Computed values

r²SCAN with HSE06 band edges run on WO3 (P21/c), ruthenium interstitial defect (Ru_i) (remark: further charges may be stable) finished: emission FWHM at 300 K for hole capture in charge state +3 = 0.60 eV
HSE run on RePO5 (C2/c) finished: computed smallest direct gap = 1.14 eV
RPBE run on RhPd2As6(100) (P21/c) finished: energy of hydrogen adsorption with the revised Perdew–Burke–Ernzerhof (RPBE) functional = 0.05 eV
r²SCAN+rVV10 run on ZnGa2Te4 (I-42m) finished: bulk/shear modulus ratio = 1.69, longitudinal wave speed c_L = 3.50 km/s, v_t = 2.02 km/s, average speed of sound = 2.24 km/s, θ_D = 215 K, minimum lattice thermal conductivity κ_min = 0.43 W m-1 K-1
HSE06 + spin-orbit coupling run on Mg3Al2N4 (C2/c), electrons finished: S at carrier concentration 1e+18 cm⁻³ and T = 900 K = -479 μV K⁻¹, S at carrier concentration 1e+19 cm⁻³ and T = 900 K = -284 μV K⁻¹, S at carrier concentration 1e+20 cm⁻³ and T = 900 K = -116 μV K⁻¹
r²SCAN run on CaCu10Zn2 (Fmmm) finished: volumetric mass density = 7.73 g/cm³, E_compound − E_competing phases = 38 meV/atom, cohesive energy = 3.44 eV per atom, DOS at E_F = 0.32 per eV per atom
r²SCAN+U run on Na2UBr6 (P-3m1) finished: Na phonon band center = 135 cm⁻¹, U phonon band center = 100 cm⁻¹, Br phonon band center = 89 cm⁻¹
r²SCAN run on Zr4PtGa3 (Pmm2) finished: worst-axis ρ_0λ = 46.7 ×10⁻¹⁶ Ω m²
r²SCAN + spin-orbit coupling run on K2AgP (Cmcm) (remark: The undoped crystal's own electrons and holes change the coefficient by 10 μV/K or more up to 10¹⁸ per cm³ at 900 K, and the second set's often at heavier doping and lower temperature too. Those values hang on the gap, and on giving electrons and holes the same relaxation time. r2SCAN usually makes a gap too narrow. HSE06 gives these bands a gap of 1.83 eV) finished: intrinsic S_aa(900 K) = -770 μV K⁻¹, Seebeck coefficient along b at zero doping and T = 900 K = -473 μV K⁻¹, c-axis Seebeck coefficient α_c (undoped, T = 900 K) = -743 μV K⁻¹
r²SCAN run on Hf2Ni3AuAl2 (P3m1) finished: V/N = 15.2 Å^3/atom
r²SCAN+rVV10 run on Ba2NiRh (R3m) finished: NN Ni–Rh separation = 2.46 Å, NN Ba–Ni separation = 3.19 Å, NN Ba–Rh separation = 3.19 Å
r²SCAN run on NbFeP (Pnma) finished: worst-axis ρ_0λ = 49.8 ×10⁻¹⁶ Ω m²
DFT-LDA run on C2N4O4S3 (C2/c), at 3 GPa finished: m_h* (harmonic average over directions) = 1.679 m_0
PET-OMat-S (machine-learned potential) run on Sc2In3Ga2N7 (I4mm) finished: V/N = 11.8 Å^3/atom
r²SCAN+rVV10 run on Rb3Ag2Br7 (I4/mmm) finished: V/N = 32.2 Å^3/atom
r²SCAN+rVV10 run on BaCaMnS3 (Cmcm) (remark: elastically unstable) finished: elastic tensor component C11 = 97.1 GPa, elastic tensor component C12 = 36.1 GPa, elastic tensor component C13 = 21.4 GPa, elastic tensor component C22 = 76.5 GPa, elastic tensor component C23 = 18.6 GPa, elastic tensor component C33 = 73.1 GPa
DFT-LDA run on ordered ZrZnAl0.5In1.5 (Fmmm) finished: average DOS within approximately ±0.4 eV of the Fermi level = 0.293 states/eV per atom
r²SCAN run on CaPb2F6 (Immm) finished: minimum optical phonon frequency ω_min at the Γ point (imaginary modes negative) = 58.40 cm⁻¹, average ε_∞ = 2.879, orientationally averaged refractive index in the long-wavelength limit = 1.697
GGA-PBEsol run on ordered Mg0.4Cd0.2Zn0.4S (I-4m2), biaxially strained by -1.5% in the (001) plane finished: minimum optical phonon frequency ω_min at the Γ point (imaginary modes negative) = 43.45 cm⁻¹, average ε_∞ = 5.266, orientationally averaged refractive index in the long-wavelength limit = 2.295, birefringence (n_e − n_o) = -0.006
r²SCAN+rVV10 run on P4/nmm ZrSiSe(001) on I4/mmm Sr4As2O(001) (remark: this method failed a lab check: work of separation) finished: work of separation W_sep = 0.55 J/m2
PET-MAD-S 1.6 (machine-learned potential) run on MgPb3S3Se (R3m), +3% biaxial strain in the (0001) plane finished: E_strained − E_unstrained = 11.02 meV/atom, mean biaxial stress (tension positive) = 2.296 GPa
r²SCAN run on CuGa2AsTe2 (I-4m2) finished: electronic part of the relative permittivity at the r²SCAN level = 12.34
r²SCAN run on SrLaAg2Ge2 (P-3m1) finished: unscreened free-carrier plasma energy ħω_p = 2.97 eV, lowest unscreened intraband plasma energy over electric-field directions = 1.31 eV, energy of the lowest-lying plasmon = 11.91 eV, absorptance averaged over the solar spectrum in the opaque limit = 49 %, visible light transmittance of a 10 nm film = 37 %, spectral width of the indefinite-permittivity range = 0.00 eV
r²SCAN+rVV10 run on orthorhombic Sb2S3, neutral missing sulfur atom (VS), 4c site (0.05, 0.25, 0.62), under S-rich conditions finished: E_form = 1.72 eV